Calculated properties

According to r2SCAN+rVV10, Cd₂GeO₄ in #62 has a volume of the conventional unit cell of 441.3 Å³, a number of atoms in the cell of 28 and a volume per atom of 15.76 Å³.

At the HSE06 level, Li₂ZnPbO₄ in #121 shows a volume of the conventional unit cell (Z = 2) of 196.7 Å³ and a volume per atom of 12.29 Å³.

At the r2SCAN level, La₂₁Mn₈Sn₇C₁₂ in #225 shows a volume of the conventional unit cell of 4612 Å³ and a number of formula units Z of 4.

According to B3LYP, P₂Se₅ in #14 (remark: it relaxed far from the starting structure) has a volume of the conventional unit cell (Z = 4) of 2272 Å³.

At the r2SCAN-L level, ZrTi3C2S2 in P3m1 shows a volume of the conventional unit cell of 106.1 Å³ and a number of formula units Z of 1.

According to SevenNet-l3i5 (machine-learned potential), Cd₃S₂Se in #8 has a volume of the conventional unit cell of 658.8 Å³, a number of atoms in the cell of 24 and a volume per atom of 27.45 Å³.

At the HISS level, Nb₂VCN₂ in #38 shows a volume of the conventional unit cell of 120.5 Å³, a number of formula units Z of 2 and a volume per atom of 10.04 Å³.

According to OFR2, TaMo₃ in #71 has a volume of the conventional unit cell (Z = 2) of 127.4 Å³ and a volume per atom of 15.92 Å³.

At the r2SCAN+rVV10 level, La₇Lu in #225 shows a volume of the conventional unit cell of 1119 Å³ and a number of atoms in the cell of 32.

At the PBEsol level, InAl₄P₂As₃ in #160 shows a volume of the conventional unit cell (hexagonal axes, 30 atoms) of 685.9 Å³ and a volume per atom of 22.86 Å³.

At the r2SCAN+rVV10 level, CsRbAu₂ZrTe₄ in #3 shows a volume of the conventional unit cell (Z = 1) of 306.9 Å³.

At the LDA level, Sc₂NiAs in #38 shows a volume of the conventional unit cell of 132.9 Å³, a number of atoms in the cell of 8 and a volume per atom of 16.62 Å³.

According to r2SCAN, BiPb2NbO6 in Amm2 has a volume of the conventional unit cell (Z = 2) of 339.8 Å³.

At the AM05 level, ScLaZnIn in #216 shows a volume of the conventional unit cell (16 atoms) of 386.1 Å³.

At the r2SCAN level, Ga₅AlSb₄As₂ in #156 shows a volume of the conventional unit cell of 327.5 Å³ and a number of atoms in the cell of 12.

At the PBE level, HfN in #194 shows a volume of the conventional unit cell of 46.97 Å³ and a number of formula units Z of 2.

At the r2SCAN level, Ti₂SnSiO₈ in #44 shows a volume of the conventional unit cell of 244.2 Å³ and a number of formula units Z of 2.

According to r2SCAN, Ga7AlO12 in P-1 has a volume of the conventional unit cell (40 atoms) of 413.6 Å³ and a volume per atom of 10.34 Å³.

At the r2SCAN+rVV10 level, PdIBr in #14 shows a volume of the conventional unit cell (Z = 4) of 345.8 Å³ and a volume per atom of 28.82 Å³.

At the HISS level, CuAl₄ in #166 shows a volume of the conventional unit cell (hexagonal axes) of 227.0 Å³, a number of formula units Z of 3 and a volume per atom of 15.13 Å³.

At the PET-OMAD-S+D3(BJ) (machine-learned potential) level, Na4HCl2Br in P2/m shows a volume of the conventional unit cell (Z = 1) of 165.3 Å³ and a volume per atom of 20.67 Å³.

At the r2SCAN level, CaY₂Pt₂Au in #107 shows a volume of the conventional unit cell (Z = 4) of 525.2 Å³.

At the BEEF-vdW level, SrAu₂AgGe in #44 shows a volume of the conventional unit cell (Z = 2) of 238.5 Å³ and a volume per atom of 23.85 Å³.

At the PBE level, L10 NiZn shows a volume of the conventional unit cell (2 atoms) of 24.20 Å³.

According to PBE+D3(BJ), HfPtS₄ in #12 has a volume of the conventional unit cell (Z = 2) of 242.1 Å³.

At the r2SCAN level, Hf₃Al₃C₅ in #194 shows a volume of the conventional unit cell (Z = 2) of 260.9 Å³ and a volume per atom of 11.86 Å³.

At the r2SCAN level, LiLaMg₂ in #225 shows a volume of the conventional unit cell of 426.6 Å³ and a number of formula units Z of 4.

At the r2SCAN level, In₃Al₆BC₂ in #12 shows a volume of the conventional unit cell (Z = 2) of 403.1 Å³.

At the PET-OMat-S+D3(BJ) (machine-learned potential) level, Al2PbBr6 in R3 shows a volume of the conventional unit cell (hexagonal axes) of 898.6 Å³ and a number of atoms in the cell of 27.

According to PBEsol+D3, SnSSe in #46 (remark: doubtful: it relaxed to a cell whose proportions differ from the given one's by over 8%) has a volume of the conventional unit cell (12 atoms) of 346.1 Å³.

According to HSE06, Heusler FeCo₂Ge has a volume of the conventional unit cell of 187.1 Å³, a number of atoms in the cell of 16 and a volume per atom of 11.69 Å³.

According to MACE-MPA-0 (machine-learned potential), AsTaO₄ in #65 has a volume of the conventional unit cell (12 atoms) of 150.1 Å³ and a volume per atom of 12.51 Å³.